Simulation summary

Crystal & Symmetry & Method & Result \\
\hline
Tl2PbI2Br2 & I4/mmm, #139 & r2SCAN+rVV10 & electron DOS effective mass 1.7 m0; effective density of states in the conduction band at 300 K 5.4e+19 per cm³; energy distance from the lowest conduction band to the next 0.00 eV; effective mass of a hole (m*h) 0.30 m0; hole DOS effective mass 0.57 m0; effective valence band density of states (300 K) 1.1e+19 per cm³ \\
C12H8O4Pb & C2/c, #15 & r2SCAN+rVV10 & electron DOS effective mass 1.2 m0; effective density of states in the conduction band at 300 K 3.2e+19 per cm³; energy distance from the lowest conduction band to the next 0.28 eV; effective mass of a hole (m*h) 7.6 m0; hole DOS effective mass 8.2 m0; effective valence band density of states (300 K) 5.9e+20 per cm³ \\
LaAgZnAs2 & P3m1 & DFT (r2SCAN) & electron DOS effective mass 0.28 m0; effective density of states in the conduction band at 300 K 3.6e+18 per cm³; energy distance from the lowest conduction band to the next 0.96 eV; effective mass of a hole (m*h) 0.30 m0; hole DOS effective mass 0.64 m0; effective valence band density of states (300 K) 1.3e+19 per cm³ \\
CsAgLaBr6 & C2 & r2SCAN+rVV10 & electron DOS effective mass 11 m0; effective density of states in the conduction band at 300 K 9.7e+20 per cm³; energy of the next same-spin conduction band above the lowest conduction band 3.14 eV; effective mass of a hole (m*h) 23 m0; hole DOS effective mass 11 m0; effective valence band density of states (300 K) 9e+20 per cm³ \\
CeHg3Se2F6 & C2/m & r2SCAN+rVV10 & electron DOS effective mass 20 m0; effective density of states in the conduction band at 300 K 2.2e+21 per cm³; energy distance from the lowest conduction band to the next 0.05 eV; effective mass of a hole (m*h) 1.4 m0; hole DOS effective mass 3.0 m0; effective valence band density of states (300 K) 1.3e+20 per cm³ \\
NaTl2TiF6 & I4/mmm & r2SCAN+U & electron DOS effective mass 0.35 m0; effective density of states in the conduction band at 300 K 5.3e+18 per cm³; energy of the next same-spin conduction band above the lowest conduction band 0.24 eV; energy separation to the opposite-spin conduction band minimum 0.08 eV; effective mass of a hole (m*h) 21 m0; hole DOS effective mass 14 m0 \\
In6WO12 & R-3, #148 & DFT (r2SCAN) & electron DOS effective mass 0.27 m0; effective density of states in the conduction band at 300 K 3.6e+18 per cm³; energy distance from the lowest conduction band to the next 0.93 eV; effective mass of a hole (m*h) 7.0 m0; hole DOS effective mass 11 m0; effective valence band density of states (300 K) 9.7e+20 per cm³ \\
LiNpSn2Cl8 & P-1, #2 & r2SCAN+rVV10 & electron DOS effective mass 13 m0; effective density of states in the conduction band at 300 K 1.1e+21 per cm³; energy of the next same-spin conduction band above the lowest conduction band 0.10 eV; energy separation to the opposite-spin conduction band minimum 0.49 eV; effective mass of a hole (m*h) 16 m0; hole DOS effective mass 6.9 m0 \\
SrCa3Ti4O12 & Pm, #6 & DFT (r2SCAN) & electron DOS effective mass 1.7 m0; effective density of states in the conduction band at 300 K 5.7e+19 per cm³; energy distance from the lowest conduction band to the next 0.00 eV; effective mass of a hole (m*h) 3.3 m0; hole DOS effective mass 6.3 m0; effective valence band density of states (300 K) 4e+20 per cm³ \\
cubic CsClO4 & F-43m & DFT (r2SCAN) & electron DOS effective mass 0.58 m0; effective density of states in the conduction band at 300 K 1.1e+19 per cm³; energy distance from the lowest conduction band to the next 1.45 eV; effective mass of a hole (m*h) 6.3 m0; hole DOS effective mass 22 m0; effective valence band density of states (300 K) 2.5e+21 per cm³ \\
HgGeF3 & P-1, #2 & r2SCAN+rVV10 & electron DOS effective mass 0.77 m0; effective density of states in the conduction band at 300 K 1.7e+19 per cm³; energy distance from the lowest conduction band to the next 0.83 eV; effective mass of a hole (m*h) 0.24 m0; hole DOS effective mass 0.88 m0; effective valence band density of states (300 K) 2.1e+19 per cm³ \\
C16H12ClNO3 & P-1, #2 & r2SCAN+rVV10 & electron DOS effective mass 9.5 m0; effective density of states in the conduction band at 300 K 7.3e+20 per cm³; energy distance from the lowest conduction band to the next 0.04 eV; effective mass of a hole (m*h) 22 m0; hole DOS effective mass 11 m0; effective valence band density of states (300 K) 8.8e+20 per cm³ \\
YInSn2Br8 & P2/m, #10 & r2SCAN+rVV10 & electron DOS effective mass 2.6 m0; effective density of states in the conduction band at 300 K 1e+20 per cm³; energy distance from the lowest conduction band to the next 0.16 eV; effective mass of a hole (m*h) 0.83 m0; hole DOS effective mass 1.5 m0; effective valence band density of states (300 K) 4.7e+19 per cm³ \\
Li2CaSiS4 & I-42m, #121 & DFT (r2SCAN) & electron DOS effective mass 0.48 m0; effective density of states in the conduction band at 300 K 8.5e+18 per cm³; energy distance from the lowest conduction band to the next 1.34 eV; effective mass of a hole (m*h) 0.80 m0; hole DOS effective mass 0.79 m0; effective valence band density of states (300 K) 1.7e+19 per cm³ \\
C13H10ClN3OS & P-1 & r2SCAN+rVV10 & electron DOS effective mass 8.6 m0; effective density of states in the conduction band at 300 K 6.4e+20 per cm³; energy distance from the lowest conduction band to the next 0.04 eV; effective mass of a hole (m*h) 42 m0; hole DOS effective mass 17 m0; effective valence band density of states (300 K) 1.7e+21 per cm³ \\
NaDyCu2F8 & I422, #97 & DFT (r2SCAN) & electron DOS effective mass 35 m0; effective density of states in the conduction band at 300 K 5.2e+21 per cm³; energy of the next same-spin conduction band above the lowest conduction band 0.00 eV; effective mass of a hole (m*h) 32 m0; hole DOS effective mass 16 m0; effective valence band density of states (300 K) 1.6e+21 per cm³ \\